[r2SCAN+rVV10] ZnS (110) (F-43m) on a CuAlS2 (110) (I-42d) substrate: valence offset (film less substrate) = -0.97 eV
[r2SCAN meta-GGA] gallium aluminum phosphide GaAl4P5 (#44): band edge's slope at 300 K (valence edge at a fixed lattice) = 0.20 meV/K, band edge's zero point shift (valence edge at a fixed lattice) = 53 meV, band edge's shift at 300 K (valence edge at a fixed lattice) = 92 meV
[r2SCAN+rVV10] Mg2Cd2Te3Se (C2): electron density of states mass = 0.17 m_e, effective density of conduction states at 300 K = 1.7e+18 per cm³, distance to the next conduction band = 1.07 eV, hole mass = 0.75 m_e, hole density of states mass = 1.2 m_e, effective density of valence states at 300 K = 3.2e+19 per cm³
[HSE06 hybrid DFT] amorphous HfO2, Si on Hf's site, mean over sites (remark: this method failed its lab check; a learned potential made the glass): transition level above valence band (+1/0) = 0.94 eV, transition level below conduction band (+1/0) = 4.67 eV, transition level above valence band (0/-2) = 4.71 eV, transition level below conduction band (0/-2) = 0.90 eV
[r2SCAN+rVV10] Ra6 S1 Te5 (#12): energy above hull = 21 meV/atom, cohesive energy = 4.16 eV/atom, density = 6.24 g/cm³, formation energy with spin-orbit coupling = -2.018 eV/atom
[r2SCAN+U and HSE06] manganese tantalum oxide MnTa2O6 (#136): electronic permittivity = 4.80, ionic permittivity = 30.2, refractive index = 2.19, birefringence = 0.044, reflectance below the gap = 0.139, electronic polarisability = 14.2 Å³ per formula unit; vs experiment: MnTa2O6 (manganotantalite, Pbcn): size of the birefringence 0.15 (single crystal, at 589 nm)
[r2SCAN+rVV10] In1 S3 Sb2 Se3 (#10): volume = 25 Å³/atom
[r2SCAN+rVV10] Ba4 I2 Pd1 Te1 (#10): field gradient Vzz (Te) = 3.12 ×10²¹ V/m², field gradient's asymmetry (Te) = 0.52
[r2SCAN meta-GGA] intermetallic Hf4VSn3 (#140): sizes of spin moments (with spin-orbit coupling, V) = 1.91 μB
[r2SCAN meta-GGA] beta-Si3N4, B substitutional on Si complexed with a Ti substitutional on Si (BSi–TiSi): binding energy (positive if they attract) (B_Si(0) + Ti_Si(0) → B_Si–Ti_Si(0)) = 0.20 eV, binding energy (positive if they attract) (B_Si(-1) + Ti_Si(0) → B_Si–Ti_Si(-1)) = 0.22 eV, binding energy (positive if they attract) (B_Si(-1) + Ti_Si(-1) → B_Si–Ti_Si(-2)) = -0.25 eV
[DFT (PBEsol)] Al1 Sc2 Si1 (#51): density of states within about 0.2 eV of the Fermi level = 0.772 states/eV per atom, shear modulus (Hill average) = 49.44 GPa, Young's modulus (Hill average) = 124.8 GPa, Poisson's ratio (Hill average) = 0.262, longitudinal speed of sound in a polycrystal = 6.745 km/s, transverse speed of sound in a polycrystal = 3.829 km/s
[HSE06 + SOC] LiYCu2P2 (P-3m1): undoped Seebeck coefficient with scattering by density of states (300 K) = -6 μV/K, undoped Seebeck coefficient with scattering by density of states (600 K) = -9 μV/K, undoped Seebeck coefficient with scattering by density of states (900 K) = -11 μV/K
[r2SCAN meta-GGA] As1 Ca1 N1 Ni1 (#129): shear modulus = 60.3 GPa, Young's modulus = 154 GPa, Poisson ratio = 0.27, density = 5.28 g/cm³, hydrostatic bulk modulus = 112 GPa
[HSE06 hybrid DFT] sodium holmium chromium oxide NaHoCr2O8 (#119) (remark: 4f levels left out): calculated band gap = 3.5 eV
[r2SCAN + SOC] Ag2Ga2Se3S (C2), holes (remark: The undoped crystal's own electrons and holes change the coefficient by 10 μV/K or more up to 10¹⁸ per cm³ at 900 K, and the second set's often at heavier doping and lower temperature too. Those values hang on the gap, and on giving electrons and holes the same relaxation time. r2SCAN usually makes a gap too narrow. HSE06 gives these bands a gap of 1.61 eV): highest power factor over relaxation time (with a coefficient of at least 100 microvolt per K, 300 K) = 11 ×10¹⁰ W/(m K² s)
[r2SCAN+rVV10] zirconium molybdenum nitride Zr5MoN6 (#164): density of states within about 0.4 eV of the Fermi level = 0.428 states/eV per atom
[HSE06 hybrid DFT] BaHfSi2O7 (C2): calculated band gap = 6.7 eV
[r2SCAN+rVV10 with HSE06 band edges] YF3 (010) (Pnma) on a BaHfN2 (001) (P4/nmm) substrate: valence offset (film less substrate) = -8.18 eV, conduction offset (film less substrate) = -0.01 eV
[r2SCAN+U+rVV10] thallium manganese chloride TlMnCl3 (#62): band centre from the valence band top (filled shells, Cl 3p) = -2.48 eV
[r2SCAN+rVV10] Ag2 P1 Se4 Te1 (#1): nearest neighbours (P–Se) = 2.26 Å, nearest neighbours (Te–Se) = 2.52 Å, nearest neighbours (Ag–Se) = 2.62 Å
[r2SCAN meta-GGA] B2 Li4 O6 Yb1 (#58): reflectance (450 nm) = 7 %, reflectance (550 nm) = 9 %, reflectance (633 nm) = 9 %, reflectance (650 nm) = 10 %
[r2SCAN meta-GGA] intermetallic Au4ZnSn (#10): shear modulus = 14.3 GPa, Young's modulus = 41.1 GPa, Poisson ratio = 0.43, density = 14.6 g/cm³, hydrostatic bulk modulus = 96.6 GPa, universal anisotropy index = 2.5
[r2SCAN meta-GGA] Ga1 Hg1 I1 Te1, isolated sheet (remark: doubtful): ionization energy = 5.7 eV
[r2SCAN + SOC] ZnBe3Te4 (P-43m), electrons: highest power factor over relaxation time (300 K) = 13 ×10¹⁰ W/(m K² s), highest power factor over relaxation time (600 K) = 41 ×10¹⁰ W/(m K² s), highest power factor over relaxation time (900 K) = 81 ×10¹⁰ W/(m K² s)